First-principles data

* Mg3Y2O6 (R3m): DFT-r2SCAN unit cell volume (hexagonal axes) 451.0 Å³, number of formula units Z 3, volume per atom 13.67 Å³
* CaZn2Al2 (I4/mmm): DFT-r2SCAN unit cell volume (Z = 2) 189.9 Å³